Calculated properties

r2SCAN+rVV10 gives Tl2Cr2GeTe6 in C2/m a unit cell volume of 647.7 Å³ and a number of formula units Z of 2. PBEsol predicts that TaWN₂ in Pmm2 has a volume of the unit cell (Z = 1) of 41.31 Å³ and a volume per atom of 10.33 Å³. r2SCAN predicts that Ta₈Co₃C in P422 has a unit cell volume (Z = 1) of 176.9 Å³ and a volume per atom of 14.74 Å³. PBE predicts that NbCu₂ in Fd-3m has a unit cell volume of 332.2 Å³ and a number of formula units Z of 8. OFR2 gives monoclinic Cu2GeS3 in Cc a unit-cell volume of 433.2 Å³ and a number of atoms in the cell of 24. PET-OMat-S (machine-learned potential) predicts that In₅ScN₆ in P31m has a unit cell volume (Z = 1) of 190.2 Å³. PBE gives Ta₄CoAl₇ in Imm2 a volume of the unit cell of 378.5 Å³, a number of formula units Z of 2 and a volume per atom of 15.77 Å³. r2SCAN gives Mg2ZnCd3Se4Te2 in Cm a unit cell volume (Z = 2) of 693.2 Å³. PBEsol gives Sr₂EuCaMg₂ in I4/mmm (remark: not the ground state) a conventional cell volume of 892.6 Å³ and a number of formula units Z of 4. PBEsol predicts that K₄H₃F in I4/mmm has a unit cell volume of 334.5 Å³ and a number of atoms in the cell of 16. r2SCAN gives MnFeAs in P-62m a unit cell volume of 127.4 Å³ and a number of atoms in the cell of 9. PBEsol predicts that orthorhombic iridium monosilicide has a cell volume of 111.9 Å³, a number of atoms in the cell of 8 and a volume per atom of 13.99 Å³. r2SCAN+U predicts that AlCr4SiS8 in P21 has a unit cell volume (Z = 2) of 540.1 Å³ and a volume per atom of 19.29 Å³. r2SCAN predicts that Ba₂MnO₄ in I4/mmm has a volume of the unit cell (14 atoms) of 204.0 Å³ and a volume per atom of 14.57 Å³. PET-OMat-S (machine-learned potential) gives LaPtGe in I4₁md a unit cell volume of 281.2 Å³ and a number of formula units Z of 4. PBEsol predicts that CaMgGe₄O₁₀ in P1 has a unit cell volume of 175.6 Å³ and a number of formula units Z of 1.